First-principles data

Within r2SCAN meta-GGA, LaAuSn (F-43m) is found to have a shear modulus μ of 30.3 GPa, an E of 80.2 GPa, a Poisson's ratio of 0.32, a theoretical density of 8.93 g/cm³, a bulk modulus (K) of 75.2 GPa and an elastic anisotropy (universal index) of 0.21.